Compound  Space group  Method  Result
RbPd$_{2}$Sb$_{2}$  No. 139  r2SCAN  volume of the unit cell (Z = 2) 280.0 Å³
FeCr2O4  Fd-3m  r2SCAN  volume of the unit cell 582.4 Å³; number of atoms in the cell 56